* CuBe₂BS₄ (I4̄2m, tetragonal): DFT-r2SCAN net moment 0.00 μB/atom
* KVMoO₆ (P2₁, monoclinic): DFT-PBEsol net moment 0.00 μB/atom
* KB₂O₃F (P6₃, hexagonal): DFT-PBE net moment 0.00 μB/atom
* Cs2HgSn (P-4m2): DFT-r2SCAN net moment 0.04 μB/atom
* CaPd₃Cu₂As₃ (Cmcm, orthorhombic): r2SCAN+rVV10 net moment 0.00 μB/atom
* VFe₂Co (F4̄3m, cubic): DFT-r2SCAN net moment 1.44 μB/atom
* VZrCSi (P4/mmm, tetragonal), on the lattice of HfZrCSi: DFT-r2SCAN net moment 0.21 μB/atom
* CsTa3Te3 (P21/m): r2SCAN+rVV10 net moment 0.00 μB/atom
* Zn2AuGaTe4 (I-42m): r2SCAN+rVV10 net moment 0.00 μB/atom
* K₂MnO₂ (I4/mmm, tetragonal): r2SCAN+U net moment 0.00 μB/atom
* Tl₅Te₂I (I4/mcm, tetragonal): r2SCAN+rVV10 net moment 0.00 μB/atom
* caesium chlorate (CsClO₃) (R3m, rhombohedral): DFT-r2SCAN net moment 0.00 μB/atom
* FeP2O6 (I-42m): DFT-r2SCAN (remark: the magnetic order is undecided) net moment 0.44 μB/atom
* Mg3VO4 (Cmmm): r2SCAN+U net moment 0.00 μB/atom
* Tm₃NiGe₅ (R32, rhombohedral): DFT-PBE (remark: 4f moments left out) net moment 0.00 μB/atom
* dipotassium hexafluororhenate (K₂ReF₆) (P3̄m1, trigonal): DFT-r2SCAN net moment 0.00 μB/atom